First-principles data

HSE06 + spin-orbit coupling gives bulk Janus 3R-molybdenum sulfoselenide an intrinsic Seebeck coefficient at 900 K of -67 uV/K. r²SCAN + spin-orbit coupling gives Pb3O4 (P42/mbc) a thermoelectric power of the undoped crystal parallel to the a axis at 900 K of -605 uV/K and an intrinsic c-axis thermopower at 900 K of -507 uV/K. r²SCAN + spin-orbit coupling predicts that In2GeS (I-42d, tetragonal) (remark: The undoped crystal's own electrons and holes change the coefficient by 10 μV/K or more up to 10¹⁹ per cm³ at 600 K and up to 10²⁰ at 900 K, and the second set's often at heavier doping and lower temperature too. Those values, of which some even have their sign reversed, hang on the gap, and on giving electrons and holes the same relaxation time. r2SCAN usually makes a gap too narrow. HSE06 gives these bands a gap of 0.70 eV) has a thermoelectric power of the undoped crystal parallel to the a axis at 300 K of -528 uV/K, a thermoelectric power of the undoped crystal parallel to the a axis at 600 K of -233 uV/K, a thermoelectric power of the undoped crystal parallel to the a axis at 900 K of -154 uV/K, an intrinsic c-axis thermopower at 300 K of -533 uV/K, an intrinsic c-axis thermopower at 600 K of -230 uV/K and an intrinsic c-axis thermopower at 900 K of -148 uV/K. r²SCAN + spin-orbit coupling predicts that Ta3S5 (tantalum sulfide) (P1, triclinic) (remark: The undoped crystal's own electrons and holes change the coefficient by 10 μV/K or more up to 10²⁰ per cm³ at 300 K, up to 10²⁰ at 600 K and up to 10²⁰ at 900 K, and the second set's often at heavier doping and lower temperature too. Those values hang on the overlap, and on giving electrons and holes the same relaxation time. r2SCAN can close a real gap. HSE06 gives these bands no gap) has a S (undoped, third-best conducting axis, 300 K) of 16 uV/K, a S (undoped, third-best conducting axis, 600 K) of 13 uV/K and a S (undoped, third-best conducting axis, 900 K) of 15 uV/K. r²SCAN+U + spin-orbit coupling predicts that MgNiO3 (magnesium nickel oxide) (R-3, rhombohedral) has a thermoelectric power of the undoped crystal parallel to the a axis at 900 K of 63 uV/K and an intrinsic c-axis thermopower at 900 K of 69 uV/K. HSE06 + spin-orbit coupling predicts that CoAuS2 (cobalt gold sulfide) (R-3m, rhombohedral) has a thermoelectric power of the undoped crystal parallel to the a axis at 900 K of -106 uV/K, an intrinsic c-axis thermopower at 600 K of -224 uV/K and an intrinsic c-axis thermopower at 900 K of -183 uV/K. HSE06 + spin-orbit coupling gives CsAu(NH3) (C2/c) an undoped thermopower at 600 K with ∇T along the direction of best electrical conduction of 231 uV/K, an undoped thermopower at 900 K with ∇T along the direction of best electrical conduction of 137 uV/K, a Seebeck coefficient S of the undoped material at 900 K along the axis of second-highest conductivity of -68 uV/K, a S (undoped, third-best conducting axis, 600 K) of -1040 uV/K and a S (undoped, third-best conducting axis, 900 K) of -700 uV/K. r²SCAN + spin-orbit coupling gives CdZnSi2As4 (I-4, tetragonal) an intrinsic Seebeck coefficient at 900 K of -356 uV/K. HSE06 + spin-orbit coupling gives Cu2CdGeTe3S (Cm, monoclinic) an undoped thermopower at 600 K with ∇T along the direction of best electrical conduction of 0 uV/K, an undoped thermopower at 900 K with ∇T along the direction of best electrical conduction of -55 uV/K, a Seebeck coefficient S of the undoped material at 600 K along the axis of second-highest conductivity of -309 uV/K, a Seebeck coefficient S of the undoped material at 900 K along the axis of second-highest conductivity of -176 uV/K, a S (undoped, third-best conducting axis, 600 K) of -335 uV/K and a S (undoped, third-best conducting axis, 900 K) of -229 uV/K. r²SCAN + spin-orbit coupling gives GeSb4S7 (P21/m) (remark: The undoped crystal's own electrons and holes change the coefficient by 10 μV/K or more up to 10¹⁸ per cm³ at 900 K, and the second set's often at heavier doping and lower temperature too. Those values hang on the gap, and on giving electrons and holes the same relaxation time. r2SCAN usually makes a gap too narrow. HSE06 gives these bands a gap of 1.58 eV) an undoped thermopower at 600 K with ∇T along the direction of best electrical conduction of -718 uV/K, an undoped thermopower at 900 K with ∇T along the direction of best electrical conduction of -470 uV/K, a Seebeck coefficient S of the undoped material at 600 K along the axis of second-highest conductivity of 87 uV/K and a S (undoped, third-best conducting axis, 600 K) of -315 uV/K. HSE06 + spin-orbit coupling gives Ag2GeS3 (Imm2, orthorhombic) an intrinsic Seebeck coefficient at 600 K of -412 uV/K and an intrinsic Seebeck coefficient at 900 K of -290 uV/K. HSE06 + spin-orbit coupling gives Cu2SiSe3 (Cmc21) an intrinsic Seebeck coefficient at 900 K of -365 uV/K. HSE06 + spin-orbit coupling predicts that BaGe2As2 (P42mc, tetragonal) has an intrinsic Seebeck coefficient at 600 K of -13 uV/K and an intrinsic Seebeck coefficient at 900 K of -4 uV/K. HSE06 + spin-orbit coupling predicts that Pt3Ge (platinum germanide) (I4/mcm, tetragonal) has an intrinsic Seebeck coefficient at 300 K of 50 uV/K, an intrinsic Seebeck coefficient at 600 K of 37 uV/K and an intrinsic Seebeck coefficient at 900 K of 23 uV/K. HSE06 + spin-orbit coupling gives LaAgZnAs2 (P3m1) a thermoelectric power of the undoped crystal parallel to the a axis at 600 K of 169 uV/K, a thermoelectric power of the undoped crystal parallel to the a axis at 900 K of 74 uV/K, an intrinsic c-axis thermopower at 600 K of -202 uV/K and an intrinsic c-axis thermopower at 900 K of -40 uV/K. HSE06 + spin-orbit coupling gives RhSbAs (P21/c, monoclinic) a S (undoped, third-best conducting axis, 300 K) of 86 uV/K, a S (undoped, third-best conducting axis, 600 K) of -7 uV/K and a S (undoped, third-best conducting axis, 900 K) of -66 uV/K.